Within SevenNet-0 (machine-learned potential), orthorhombic Ca2ThTe4 (Cmmm) is found to have a bulk modulus B0 of 25 GPa. Within r2SCAN meta-GGA, monoclinic La2Ag3Au2 (C2/m) is found to have a bulk modulus B0 of 78 GPa. orthorhombic Cd5Cu (Pmmm) was studied in DFT (PBEsol), where its bulk modulus B0 equals 67 GPa. Within r²SCAN+rVV10, orthorhombic La2SnS5 (Pbam) is found to have a bulk modulus B0 of 82 GPa. Within DFT-LDA, HfRhBi (F-43m) is found to have a bulk modulus B0 of 150 GPa. HfTaMoTc (F-43m) was studied in r2SCAN meta-GGA, where its bulk modulus B0 equals 218 GPa. orthorhombic IrPdZnIn (Pmmm) was studied in r2SCAN meta-GGA, where its bulk modulus B0 equals 178 GPa. Within r2SCAN meta-GGA, Ba2Pd7 (R-3m) is found to have a bulk modulus B0 of 98 GPa.